Simulation summary

crystal; symmetry; functional; result
NaRh2GaP; I4mm; PBEsol; thermal pressure coefficient at room temperature (PBEsol) 3.35 MPa/K
Th3SiC; Cmcm; PBEsol; "thermal pressure coefficient at room temperature (PBEsol) 2.00 MPa/K; magnitude of (∂P/∂T)_V at room temperature from PBEsol 2.00 MPa/K"
LuAu2Si2; I4/mmm; PBEsol; thermal pressure coefficient at room temperature (PBEsol) 5.62 MPa/K
ScNiC2; #129; PBEsol; thermal pressure coefficient at room temperature (PBEsol) 5.24 MPa/K
Mg2Pd2In; #127; PBEsol; thermal pressure coefficient at room temperature (PBEsol) 3.95 MPa/K
MgAl3; Pm-3m; PBEsol; thermal pressure coefficient at room temperature (PBEsol) 4.10 MPa/K
In2Ti3TeO12; C2; PBEsol; thermal pressure coefficient at room temperature (PBEsol) 3.03 MPa/K